Simulation summary

Li4ZnF6 in C2 / r²SCAN / mass density 3.38 g/cm³ / energy above the convex hull of competing phases 23 meV atom⁻¹ / E_coh 4.18 eV per atom
paratellurite (TeO2), (0 0 1) face, film 11.2 angstroms in thickness / HSE06 / conduction band minimum below the vacuum level 2.6 eV
K2NaBa2Bi3 in I-42m / r²SCAN+rVV10 / mass density 5.09 g/cm³ / energy above the convex hull of competing phases 65 meV atom⁻¹ / E_coh 2.65 eV per atom
ordered Sc0.5In0.5N in P-4m2 / PBE / hole effective mass (harmonic mean over directions) 1.159 m_e / G_VRH 45.00 GPa / aggregate Young's modulus Y (VRH) 121.0 GPa / elastic stiffness coefficient c11 219.2 GPa / elastic stiffness coefficient c12 65.61 GPa